Computed values

Pd2CaSrH4 (#99) was studied in r2SCAN, where its unit cell volume equals 105.6 Å³, its number of formula units Z equals 1 and its volume per atom equals 13.20 Å³.